PBEsol predicts that YZrIn [P6_3/mmc, hexagonal] (using the ScZrIn cell parameters) has a density of states within about 0.2 eV of the Fermi level of 1.293 states/eV per atom, a Drude plasma energy (mean over directions) of 3.819 eV, a Drude plasma energy (in the basal plane) of 2.935 eV, a Drude plasma energy (along c) of 5.151 eV, a resistivity times mean free path, ρλ (mean over directions) of 10.93 10⁻¹⁶ Ω m² and a resistivity times mean free path, ρλ (in the basal plane) of 17.09 10⁻¹⁶ Ω m².

r²SCAN+rVV10 predicts that Na2MnTe2 [Ibam] has a net moment of 0.00 μB/atom.

r²SCAN+rVV10 gives AgAlSiSe4 [I-4, tetragonal] a mean phonon frequency (Ag) of 78 cm-1, a mean phonon frequency (Al) of 305 cm-1, a mean phonon frequency (Si) of 364 cm-1 and a mean phonon frequency (Se) of 151 cm-1.

r2SCAN gives ordered TiGe0.125Si0.875 [P-1, triclinic] a density of 4.55 g/cm³, an energy above competing phases of 8 meV/atom, a cohesive energy of 5.40 eV/atom and a states at Fermi level of 0.24 per eV per atom.

HSE06 gives PuBr3F [P1, triclinic] a computed least direct gap of 1.55 eV.

r2SCAN predicts that Ir4ZnGa3 [P4/mmm] has a lattice constant a of 4.264 Å, a lattice constant c of 6.048 Å, a density of 15.76 g/cm³ and a mean distance to the nearest neighbour of 2.609 Å.

r2SCAN predicts that Lu3Te4 [Cmmm] has a net moment of 0.00 μB/atom.

r2SCAN gives K4TeO5 [I4, tetragonal] a volume of 17.9 Å³/atom.

r2SCAN gives SnAs2O4 [P2_1/c, monoclinic] a nearest neighbours (As–O) of 1.76 Å and a nearest neighbours (Sn–O) of 2.14 Å.

r2SCAN predicts that full-Heusler Pd2MnSn has a colour CIELAB (L*) of 69, a colour CIELAB (a*) of 12, a colour CIELAB (b*) of 7 and a colour CIELAB (C*) of 14.

r²SCAN+D3(BJ) predicts that HfPtSSe3 [P3m1, trigonal] ((0001) plane strained biaxially by +4.5%, remaining dimensions unchanged) has a lowest optical phonon at the zone centre (negative if imaginary) of 18.01 cm⁻¹.

HSE06 gives a native oxygen interstitial in BaNbSbO6 [P-31c, trigonal] a transition level above valence band (0/-2) of 3.24 eV and a transition level below conduction band (0/-2) of 0.96 eV.

r²SCAN+rVV10 with HSE06 band edges gives a vacant lanthanum site in La3CuGeSe7 [P6_3, hexagonal] (remark: further charges may be stable) an emission width at 300 K (electron capture at charge -2) of 0.26 eV.

r2SCAN predicts that Zn3Se2Te [C222, orthorhombic] has a volume of 22.3 Å³/atom.

vdW-DF3-opt2 predicts that HfSiO4 [Cmmm] (+2.4% biaxial strain in the (010) plane, other dimensions held) has a computed band gap of 1.82 eV. In the lab, unstrained HfSiO4 (amorphous) shows a band gap of 6.0 eV.

r2SCAN gives PbTi(PO4)2 [C2/c] a net moment of 0.00 μB/atom.

r2SCAN gives Sc2S3 [R-3, rhombohedral] (P = 0.5 GPa) a lowest optical phonon at the zone centre (negative if imaginary) of 131.4 cm⁻¹, a mean electronic relative permittivity of 6.991, a long-wavelength refractive index (mean over directions) of 2.644 and a birefringence (extraordinary less ordinary index) of -0.122.

LDA predicts that a RbNa2Bi(110) slab [Fm-3m, cubic] (film thickness 14.1 Å) has a surface energy of 0.44 J/m2.

r²SCAN+rVV10 gives Ba2SrCu [Cmcm, orthorhombic] an exfoliation energy of 46.3 meV/Å², an exfoliation energy of 286 meV/atom, a layer states at Fermi level of 1.10 per eV per atom, a layer work function of 2.59 eV and a layer thickness between outermost nuclei of 4.16 Å.

r2SCAN gives YB2 in contact with ZnSe(110) an interface energy of 0.12 J/m².

r2SCAN gives TiNiRhPt [Pmmm] a bulk modulus of 238 GPa.

r²SCAN+rVV10 shifted to the HSE06 gap gives Tl2Ca2US6 [C2/m] a refractive index at 589 nm (at 5° from a) of 2.55, a refractive index at 589 nm (along b) of 2.72 and a refractive index at 589 nm (nearly perpendicular to the ab plane) of 2.72.

r2SCAN gives chalcopyrite InGaP2 [I-42d] (at 600 K) a lattice thermal conductivity (a) of 17 W/(m K), a lattice thermal conductivity (b) of 17 W/(m K) and a lattice thermal conductivity (c) of 15 W/(m K).

r2SCAN gives Sc2CoNi [Fm-3m, cubic] an elastic constant (C11) of 193 GPa, an elastic constant (C12) of 62.5 GPa and an elastic constant (C44) of 64.5 GPa.

r2SCAN predicts that Ag3GeF7 [Cm, monoclinic] has a mean phonon frequency (Ag) of 84 cm-1, a mean phonon frequency (Ge) of 301 cm-1 and a mean phonon frequency (F) of 299 cm-1.

r²SCAN+U predicts that Ba3Fe2WO9 [P-3m1, trigonal] (temp. 300 K) has a frequency below which heat is carried (50%) of 64 cm-1 and a frequency below which heat is carried (90%) of 280 cm-1.

Boltzmann equation in r²SCAN predicts that dmitryivanovite (CaAl2O4) (temperature: 300) has a mean width of the phonons, as a share of their frequency, at 300 K by the Boltzmann equation in r2SCAN of 2.12 % and a share of the lattice thermal conductivity that is tunnelling between modes at 300 K by the Boltzmann equation in r2SCAN of 29.80 %.

r2SCAN gives NaScRh2 [Fm-3m, cubic] a density of 7.07 g/cm³, an energy above competing phases of 318 meV/atom, a cohesive energy of 4.26 eV/atom and a states at Fermi level of 0.48 per eV per atom.

LDA gives Nb6TlIn [Pm-3, cubic] (superlattice with 1/1 periodicity) a computed band gap of 0.00 eV.

r2SCAN gives Ba2BiGaO6 [Fm-3m, cubic] an interband ε2 (3 eV) of 1.9 and an interband ε2 (5 eV) of 1.5.

r2SCAN gives Hf2PdGa2 [P4/mbm, tetragonal] a resistivity times mean free path along worst axis of 34.3 ×10⁻¹⁶ Ω m².

SOGGA predicts that BaSr2InO [P4/mmm, tetragonal] has a lowest optical phonon at the zone centre (negative if imaginary) of 65.98 cm⁻¹.